| crystal | symmetry | case | functional | remark | mean electron mass [electron masses] |
|---|---|---|---|---|---|
| Ba₂S₄SnSr | #74 | - | r²SCAN+rVV10 | - | 0.52 |
| HgNbI6 | C2/m | - | r²SCAN+rVV10 | - | 1.60 |
| Ge₂PtS₄Se₂ | #8 | - | r²SCAN-L | - | 0.49 |
| CdH₅KRb₂ | #140 | - | r²SCAN | - | 0.57 |
| hafnium silicate | #109 | - | r²SCAN | doubtful: two programs disagree under PBEsol | 1.43 |
| GaIrMgTi | #216 | - | r²SCAN | doubtful | 1.32 |
| BiIrO₆Sr₂ | #148 | - | r²SCAN | - | 6.60 |
| MgV2Te2O10 | P-1 | - | r²SCAN | - | 4.40 |
| xenon difluoride | #139 | -0.75% uniaxial strain along [001] | rVV10 | - | 1.10 |
| GePSbZn | #9 | - | GGA-PBEsol | doubtful | 0.04 |
| Pb₄S₅Zn | #79 | on the lattice of Pb4CdS5 | LAK | - | 0.36 |
| LiSr2AuO4 | P4/mmm | - | GGA-PBEsol | - | 1.06 |